When Pd$_3$C in P6$_3$22, hexagonal is calculated with PET-OMat-S (machine-learned potential), the conventional cell volume is 106.7 Å³, the number of formula units Z is 2 and the volume per atom is 13.33 Å³.
We ran r²SCAN+D3(BJ) on Ag$_2$Br$_3$Cl in Pm, monoclinic and found that its conventional cell volume is 159.7 Å³, its number of formula units Z is 1 and its volume per atom is 26.61 Å³.
We ran r²SCAN on Sn$_2$GeS$_3$ in P$\bar{3}$m1, trigonal and found that its conventional cell volume (Z = 1) is 136.4 Å³.
When Sr$_3$LaSe$_4$ in Cmmm, orthorhombic is calculated with r²SCAN+rVV10, the conventional cell volume is 472.8 Å³ and the number of formula units Z is 2.
When Y$_3$Sc$_4$N$_7$ in C2/m, monoclinic is calculated with PET-OMAD-S (machine-learned potential), the conventional cell volume is 349.8 Å³ and the number of atoms in the cell is 28.
We ran PBEsol on BaSrBiSbO$_6$ in Cm, monoclinic and found that its conventional cell volume (Z = 2) is 302.5 Å³.
We ran r²SCAN+rVV10 on GdYAs$_2$ in R$\bar{3}$m, rhombohedral and found that its conventional cell volume (hexagonal axes, Z = 3) is 297.7 Å³.
We ran r²SCAN on MgSiAsP in I2$_1$2$_1$2$_1$, orthorhombic and found that its conventional cell volume (Z = 4) is 352.3 Å³ and its volume per atom is 22.02 Å³.
We ran r²SCAN on orthorhombic Ca₂PbGeN₄ in Pmn2₁, #31 and found that its conventional cell volume (16 atoms) is 254.1 Å³.
When C15 SrRh$_2$ is calculated with r²SCAN, the conventional cell volume is 455.3 Å³ and the number of formula units Z is 8.
When MgAg$_2$ZrSe$_4$ in I$\bar{4}$, tetragonal is calculated with PET-OMat-S (machine-learned potential), the conventional cell volume (Z = 2) is 448.4 Å³.
When Ga$_3$AlAs$_4$ in Amm2, orthorhombic is calculated with PET-MAD-S 1.6 (machine-learned potential), the conventional cell volume is 365.6 Å³ and the number of atoms in the cell is 16.
We ran HSE06 on Sc$_4$SbTe$_4$ in C2/m, monoclinic and found that its conventional cell volume is 498.0 Å³ and its number of atoms in the cell is 18.
We ran BEEF-vdW on Ag$_2$CuPO$_4$ in P1, triclinic and found that its conventional cell volume (Z = 1) is 110.8 Å³.
We ran r²SCAN on CO$_2$ in P4$_2$/mnm, tetragonal and found that its conventional cell volume (Z = 2) is 54.52 Å³.
When NaLa2TlSe2S2 in P2/m is calculated with HSE06, the conventional cell volume is 236.8 Å³, the number of atoms in the cell is 8 and the volume per atom is 29.60 Å³.
When defect chalcopyrite ZnIn$_2$Te$_4$ is calculated with PET-OMAD-S (machine-learned potential), the conventional cell volume (Z = 2) is 456.9 Å³.
We ran r²SCAN+rVV10 on NaZnBi in P4/nmm, tetragonal and found that its conventional cell volume is 151.6 Å³ and its number of formula units Z is 2.
We ran r²SCAN on YbNi2 in Fd-3m and found that its conventional cell volume is 350.6 Å³ and its number of atoms in the cell is 24.
We ran SCAN on zinc-blende GaP in F-43m and found that its conventional cell volume is 164.1 Å³ and its number of formula units Z is 4.
We ran r²SCAN on Ga$_3$Sb$_2$N in Cmc2$_1$, orthorhombic and found that its conventional cell volume (Z = 4) is 511.7 Å³.
We ran SOGGA on Ba$_2$CuNi$_3$P$_8$ in P$\bar{4}$m2, tetragonal and found that its conventional cell volume (Z = 1) is 241.1 Å³.
When ZrSnO$_4$ in Cmmm, orthorhombic is calculated with PBEsol, the conventional cell volume (12 atoms) is 149.1 Å³.
We ran PBEsol on CsRbLiAlH$_6$ in P3m1, trigonal and found that its conventional cell volume (10 atoms) is 148.9 Å³.
When Ag$_4$Se$_3$S in Pm, monoclinic is calculated with r²SCAN, the conventional cell volume is 171.2 Å³, the number of formula units Z is 1 and the volume per atom is 21.39 Å³.
When PtCu$_8$ in I4/mmm, tetragonal is calculated with MEAM (force field), the conventional cell volume (18 atoms) is 219.7 Å³.
We ran r²SCAN on TaMoMn4Al2 in P4/mmm and found that its conventional cell volume (Z = 1) is 116.6 Å³.
When Ba$_3$Ti$_2$O$_6$ in I4/mmm, tetragonal is calculated with r²SCAN, the conventional cell volume (Z = 2) is 345.3 Å³.
When CaPtSiGe$_2$ in I4mm, tetragonal is calculated with PBEsol, the conventional cell volume (10 atoms) is 187.6 Å³ and the volume per atom is 18.76 Å³.
We ran r²SCAN on IrZn$_2$Ge in P6$_3$/mmc, hexagonal and found that its conventional cell volume (Z = 2) is 123.7 Å³.
When Li$_2$In$_2$SiSe$_6$ in Cc, monoclinic is calculated with AM05, the conventional cell volume is 1130 Å³, the number of formula units Z is 4 and the volume per atom is 25.69 Å³.
We ran PBEsol on CaF2-type CoSi$_2$ and found that its conventional cell volume (12 atoms) is 149.9 Å³ and its volume per atom is 12.49 Å³.